Computed values

At the r2SCAN level, Li7N3Ni2 in No. 164 shows an average volume per atom of 10.7 Å³ per atom.
According to LDA, AgAlCd2Te4 in No. 121 has an average volume per atom of 30.6 Å³ per atom.